| Formula | Symmetry | Method | Result |
|---|---|---|---|
| Cu1 In1 | #156 | MACE-MPA-0 (machine-learned potential) | conventional cell volume 76.24 Å³; number of atoms in the cell 4 |
| Co2 P4 S1 Si1 | #12 | GGA-PBE | volume of the unit cell 468.2 Å³; number of formula units Z 4; volume per atom 14.63 Å³ |
| Bi2STe2 | Cm | DFT-LDA | cell volume V (20 atoms) 587.6 Å³ |
| Cs6 Cu2 O1 S1 | #164 | SevenNet-l3i5 (machine-learned potential) | cell volume (Z = 1) 492.3 Å³ |